DFT results

Calculations on C$_{18}$H$_{18}$N$_2$O$_6$ in P-1 with r2SCAN+rVV10 shifted to the HSE06 gap yield a direct-transition absorption onset at α = 1 × 10⁴ cm⁻¹ of 4.32 eV, a theoretical optical absorption onset relative to E$_g$ of 0.29 eV, a direct-transition absorption onset at α = 10 × 10⁴ cm⁻¹ of 4.75 eV, a direct optical absorption coefficient α at λ = 589 nm of 0.00 per μm and an ideal PCE at 0.5 μm absorber thickness (direct transitions only) of 0.0 %.